Computed values

orthorhombic Y2Co3Al9 [Cmcm, #63] was studied in r2SCAN+DMFT at 600 K with a fixed double counting, paramagnetic, where its band gap of the paramagnetic state from DMFT equals 0.0 eV, its DMFT mass enhancement 1/Z equals 1.14, its max. local √⟨m_z²⟩ (DMFT) equals 1.32 Bohr magnetons and its largest screened local moment along one axis from paramagnetic DMFT equals 0.10 Bohr magnetons.
Within r2SCAN+DMFT at 600 K with a fixed double counting, paramagnetic, tetragonal TiCrMnC [P4/nmm, #129] (double counting: fixed, bands: r2scan, kelvin: 600) is found to have a band gap of the paramagnetic state from DMFT of 0.0 eV, a largest screened local moment along one axis from paramagnetic DMFT of 0.85 Bohr magnetons and a max. local √⟨m_z²⟩ (DMFT) of 2.20 Bohr magnetons.
Within PBEsol+DMFT at 600 K with a fixed double counting, paramagnetic, rhombohedral ZrNb2Fe4Co [R3m, #160] (double counting: fixed, bands: pbesol, kelvin: 600) is found to have a band gap of the paramagnetic state from DMFT of 0.0 eV, a DMFT mass enhancement 1/Z of 1.96, a γ_DMFT per f.u. of 63.9 mJ/(mol K²), a largest screened local moment along one axis from paramagnetic DMFT of 0.97 Bohr magnetons and a max. local √⟨m_z²⟩ (DMFT) of 2.05 Bohr magnetons.
tetragonal V4C [I41/amd, #141] was studied in r2SCAN+DMFT at 600 K with a fixed double counting, paramagnetic, where its band gap of the paramagnetic state from DMFT equals 0.0 eV, its DMFT mass enhancement 1/Z equals 1.23, its DMFT instantaneous local magnetic moment equals 1.8 Bohr magnetons and its DMFT local moment m_loc on long timescales equals 0.11 Bohr magnetons.
Within r2SCAN+DMFT at 600 K with a fixed double counting, paramagnetic, trigonal Ni10ZnP3 [P-3m1, #164] is found to have a band gap of the paramagnetic state from DMFT of 0.0 eV, a DMFT mass enhancement 1/Z of 1.30, a γ_DMFT per f.u. of 16.8 mJ/(mol K²), a max. local √⟨m_z²⟩ (DMFT) of 0.97 Bohr magnetons and a largest screened local moment along one axis from paramagnetic DMFT of 0.06 Bohr magnetons.
trigonal Co2HfO6 [P-31m, #162] (double counting: fixed, bands: pbesol, kelvin: 600) was studied in PBEsol+DMFT at 600 K with a fixed double counting, paramagnetic, where its band gap of the paramagnetic state from DMFT equals 0.0 eV, its DMFT mass enhancement 1/Z equals 2.38, its γ_DMFT per f.u. equals 62.7 mJ/(mol K²), its largest screened local moment along one axis from paramagnetic DMFT equals 0.77 Bohr magnetons and its max. local √⟨m_z²⟩ (DMFT) equals 1.51 Bohr magnetons.
CoNi2Cu [P4/mmm] (double counting: fixed, kelvin: 600) was studied in PBEsol+DMFT at 600 K with a fixed double counting, paramagnetic, where its band gap of the paramagnetic state from DMFT equals 0.0 eV, its DMFT mass enhancement 1/Z equals 3.60, its γ_DMFT per f.u. equals 108.0 mJ/(mol K²), its largest screened local moment along one axis from paramagnetic DMFT equals 1.50 Bohr magnetons and its max. local √⟨m_z²⟩ (DMFT) equals 1.80 Bohr magnetons.
Within r2SCAN+DMFT at 600 K with a fixed double counting, paramagnetic, hexagonal LuVSi [P-62m, #189] (double counting: fixed, bands: r2scan, kelvin: 600) is found to have a band gap of the paramagnetic state from DMFT of 0.0 eV, a largest screened local moment along one axis from paramagnetic DMFT of 0.91 Bohr magnetons and a max. local √⟨m_z²⟩ (DMFT) of 2.16 Bohr magnetons.
Within r2SCAN+DMFT at 600 K with a fixed double counting, paramagnetic, Ti5Si4 [P41212] is found to have a band gap of the paramagnetic state from DMFT of 0.0 eV, a DMFT mass enhancement 1/Z of 1.16, a γ_DMFT per f.u. of 14.6 mJ/(mol K²), a max. local √⟨m_z²⟩ (DMFT) of 1.63 Bohr magnetons and a largest screened local moment along one axis from paramagnetic DMFT of 0.12 Bohr magnetons.
NiPd11Tl4H3 [Pmmm] (double counting: fixed, bands: r2scan, kelvin: 600) was studied in r2SCAN+DMFT at 600 K with a fixed double counting, paramagnetic, where its band gap of the paramagnetic state from DMFT equals 0.0 eV.
hexagonal Mn2Ga2C [P63/mmc, #194] (j: 0.38, double counting: fixed, bands: r2scan, kelvin: 600) was studied in r2SCAN+DMFT at 600 K with J = 0.38 eV and a fixed double counting, paramagnetic, where its band gap of the paramagnetic state from DMFT equals 0.0 eV, its largest screened local moment along one axis from paramagnetic DMFT equals 0.60 Bohr magnetons and its max. local √⟨m_z²⟩ (DMFT) equals 1.84 Bohr magnetons.
orthorhombic Co4NiIr5 [Amm2, #38] (double counting: fixed, bands: pbesol, kelvin: 600) was studied in PBEsol+DMFT at 600 K with a fixed double counting, paramagnetic, where its band gap of the paramagnetic state from DMFT equals 0.0 eV, its DMFT mass enhancement 1/Z equals 1.79, its γ_DMFT per f.u. equals 75.3 mJ/(mol K²), its largest screened local moment along one axis from paramagnetic DMFT equals 0.76 Bohr magnetons and its max. local √⟨m_z²⟩ (DMFT) equals 1.66 Bohr magnetons.
monoclinic K5Ba3Nb4Mo4O24 [C2, #5] (double counting: following, bands: r2scan, kelvin: 600) was studied in r2SCAN+DMFT at 600 K, paramagnetic, where its band gap of the paramagnetic state from DMFT equals 0.0 eV.
Within r2SCAN+DMFT at 600 K with a fixed double counting, paramagnetic, cubic Laves phase TiCo2 (double counting: fixed, kelvin: 600) is found to have a band gap of the paramagnetic state from DMFT of 0.0 eV and a DMFT mass enhancement 1/Z of 1.40.
Ni4AlSi3 [P-6m2] (double counting: fixed, bands: r2scan, kelvin: 600) was studied in r2SCAN+DMFT at 600 K with a fixed double counting, paramagnetic, where its band gap of the paramagnetic state from DMFT equals 0.0 eV, its DMFT mass enhancement 1/Z equals 1.11, its γ_DMFT per f.u. equals 4.2 mJ/(mol K²), its largest screened local moment along one axis from paramagnetic DMFT equals 0.02 Bohr magnetons and its max. local √⟨m_z²⟩ (DMFT) equals 0.94 Bohr magnetons.
Within PBEsol+DMFT at 600 K with a fixed double counting, paramagnetic, monoclinic FeRuSi2 [P21, #4] (double counting: fixed, bands: pbesol, kelvin: 600) is found to have a band gap of the paramagnetic state from DMFT of 0.0 eV, a largest screened local moment along one axis from paramagnetic DMFT of 0.60 Bohr magnetons and a max. local √⟨m_z²⟩ (DMFT) of 1.75 Bohr magnetons.
Within PBEsol+DMFT at 600 K with J = 0.38 eV and a fixed double counting, paramagnetic, Mn3Al10 [P63/mmc] (j: 0.38, double counting: fixed, bands: pbesol, kelvin: 600) is found to have a band gap of the paramagnetic state from DMFT of 0.0 eV, a DMFT mass enhancement 1/Z of 1.43, a γ_DMFT per f.u. of 45.3 mJ/(mol K²), a largest screened local moment along one axis from paramagnetic DMFT of 0.47 Bohr magnetons and a max. local √⟨m_z²⟩ (DMFT) of 1.79 Bohr magnetons.
Within PBEsol+DMFT at 600 K with a fixed double counting, paramagnetic, triclinic VMn4FeC2 [P-1, #2] (double counting: fixed, bands: pbesol, kelvin: 600) is found to have a band gap of the paramagnetic state from DMFT of 0.0 eV, a DMFT mass enhancement 1/Z of 2.36, a γ_DMFT per f.u. of 56.6 mJ/(mol K²), a largest screened local moment along one axis from paramagnetic DMFT of 1.54 Bohr magnetons and a max. local √⟨m_z²⟩ (DMFT) of 2.55 Bohr magnetons.
Within PBEsol+DMFT at 600 K with a fixed double counting, paramagnetic, tetragonal VPd5Cu2 [P4/mmm, #123] (double counting: fixed, bands: pbesol, kelvin: 600) is found to have a band gap of the paramagnetic state from DMFT of 0.0 eV, a DMFT mass enhancement 1/Z of 1.48, a γ_DMFT per f.u. of 16.0 mJ/(mol K²), a largest screened local moment along one axis from paramagnetic DMFT of 0.83 Bohr magnetons and a max. local √⟨m_z²⟩ (DMFT) of 2.10 Bohr magnetons.
Within r2SCAN+DMFT at 600 K with a fixed double counting, paramagnetic, FeNiSbAs [P21/m] (double counting: fixed, bands: r2scan, kelvin: 600) is found to have a band gap of the paramagnetic state from DMFT of 0.0 eV, a largest screened local moment along one axis from paramagnetic DMFT of 0.75 Bohr magnetons and a max. local √⟨m_z²⟩ (DMFT) of 1.90 Bohr magnetons.
HfNiAl [P-62m] was studied in r2SCAN+DMFT at 600 K with a fixed double counting, paramagnetic, where its band gap of the paramagnetic state from DMFT equals 0.0 eV, its DMFT mass enhancement 1/Z equals 1.06, its γ_DMFT per f.u. equals 2.6 mJ/(mol K²), its max. local √⟨m_z²⟩ (DMFT) equals 1.02 Bohr magnetons and its largest screened local moment along one axis from paramagnetic DMFT equals 0.04 Bohr magnetons.
monoclinic HfTi5C5 [C2/m, #12] was studied in r2SCAN+DMFT at 600 K with a fixed double counting, paramagnetic, where its band gap of the paramagnetic state from DMFT equals 0.0 eV, its DMFT mass enhancement 1/Z equals 1.11, its γ_DMFT per f.u. equals 9.7 mJ/(mol K²), its max. local √⟨m_z²⟩ (DMFT) equals 1.51 Bohr magnetons and its largest screened local moment along one axis from paramagnetic DMFT equals 0.08 Bohr magnetons.
Within PBEsol+DMFT at 600 K with J = 0.2 eV and a fixed double counting, paramagnetic, tetragonal Mn2FeB2 [P4/mbm, #127] (j: 0.2, double counting: fixed, bands: pbesol, kelvin: 600) is found to have a band gap of the paramagnetic state from DMFT of 0.0 eV, a DMFT mass enhancement 1/Z of 1.53, a γ_DMFT per f.u. of 33.9 mJ/(mol K²), a largest screened local moment along one axis from paramagnetic DMFT of 0.44 Bohr magnetons and a max. local √⟨m_z²⟩ (DMFT) of 1.70 Bohr magnetons.
tetragonal dicobalt nitride (Co2N) [P-4m2, #115] (double counting: fixed, bands: pbesol, kelvin: 600) was studied in PBEsol+DMFT at 600 K with a fixed double counting, paramagnetic, where its band gap of the paramagnetic state from DMFT equals 0.0 eV, its DMFT mass enhancement 1/Z equals 1.70, its γ_DMFT per f.u. equals 15.3 mJ/(mol K²), its largest screened local moment along one axis from paramagnetic DMFT equals 0.43 Bohr magnetons and its max. local √⟨m_z²⟩ (DMFT) equals 1.57 Bohr magnetons.